First-principles data

Within HSE06 with spin-orbit coupling, iodargyrite (AgI) is found to have a calculated band gap Eg of 2.25 eV. As measured, AgI (P63mc) has a band gap of 2.8 eV (wurtzite, 300 K).

Within r2SCAN+rVV10, Na4HgBi2 (R-3m) is found to have an electron density-of-states effective mass of 0.14 m_0, an effective density of states for electrons at T = 300 K of 1.4e+18 cm^-3, an E_CB2 − E_CB1 of 1.75 eV, an effective mass of holes of 0.82 m_0, a hole density-of-states effective mass of 1.9 m_0 and a Nv at 300 K of 6.5e+19 cm^-3.

ordered BiSeI0.5Cl0.5 (P3m1) was studied in r2SCAN+rVV10, where its ab-plane hole mass equals 1.2 m_0 and its hole mass parallel to the c-axis equals 4.8 m_0.

Within HSE06 fit to orders, Monte Carlo, CrV3O8 (C2) (transition: Curie) is found to have a HSE06 Curie temperature by total-energy mapping of 87 K.

Within DD-r2SCANH, TlBiS2 (R-3m) (on the r2SCAN+rVV10 structure) is found to have a calculated direct band gap of 0.92 eV. When it is measured, the band gap is 0.4 eV.

Ra2NBr (R-3m) was studied in r2SCAN+rVV10, where its shortest Ra–N distance equals 2.87 angstrom and its shortest Ra–Br distance equals 3.54 angstrom.

Within DFT (r2SCAN), RhIrPt2 (I-4m2) is found to have a Rh 4d partial density of states at the Fermi level per eV per Rh atom of 1.52, an Ir 5d partial density of states at the Fermi level per eV per Ir atom of 1.45 and a Pt 5d partial density of states at the Fermi level per eV per Pt atom of 0.92.

NbRhGa (P63/mmc) was studied in DFT (r2SCAN), where its 4p orbital population per Ga atom (occupied states) equals 2.2 and its mean energy of the filled gallium 4p states measured from the Fermi level equals -3.65 eV.